Tersoff (force field) gives silicon-III a conventional cell volume (16 atoms) of 293.3 Å³.

PBEsol gives CoNiTe2O2 (space group P4mm) a conventional cell volume (Z = 1) of 104.0 Å³.

LDA predicts that ZrPtIn (space group P63/mmc) has a conventional cell volume (6 atoms) of 111.0 Å³ and a volume per atom of 18.50 Å³.

LDA gives BeAl2O4 (space group Pnma) a conventional cell volume of 222.6 Å³, a number of formula units Z of 4 and a volume per atom of 7.950 Å³.

r2SCAN predicts that Y3Ga2Al3 (space group Cmcm) has a conventional cell volume of 689.3 Å³ and a number of formula units Z of 4.

r2SCAN gives BaCu4N2 (space group P1) a conventional cell volume (21 atoms) of 326.8 Å³.

mBEEF gives BeHg2Zn2Se5 (space group I-4m2) a conventional cell volume of 483.9 Å³ and a number of atoms in the cell of 20.

PBEsol gives YRh2GaSi (space group P4/nmm) a conventional cell volume (10 atoms) of 166.4 Å³ and a volume per atom of 16.64 Å³.

r2SCAN predicts that HfZrAg2Sn4 (space group P4mm) has a conventional cell volume (8 atoms) of 171.3 Å³ and a volume per atom of 21.41 Å³.

r²SCAN+rVV10 gives Cu2BeGeSe4 (space group Pmn21) a conventional cell volume (16 atoms) of 320.3 Å³.

r2SCAN gives CsSrBr3 (cesium strontium bromide) (space group Pnma) a conventional cell volume (20 atoms) of 822.4 Å³.

PET-MAD-S 1.6+D3(BJ) (machine-learned potential) predicts that InTe (indium monotelluride) (space group P63/mmc) has a conventional cell volume (Z = 4) of 283.4 Å³ and a volume per atom of 35.42 Å³.

r2SCAN gives Nd2O2Te (neodymium oxytelluride) (space group I4/mmm) a conventional cell volume of 213.6 Å³, a number of formula units Z of 2 and a volume per atom of 21.36 Å³.

HISS gives Rh3Zn (space group Pmmm) a conventional cell volume of 53.86 Å³, a number of atoms in the cell of 4 and a volume per atom of 13.46 Å³.

PET-OMAD-S (machine-learned potential) gives NiCuAl2 (space group R3m) a conventional cell volume (hexagonal axes) of 156.4 Å³ and a number of atoms in the cell of 12.

r2SCAN predicts that soluble anhydrite (calcium sulfate) (space group P6222) has a conventional cell volume of 265.5 Å³ and a number of atoms in the cell of 18.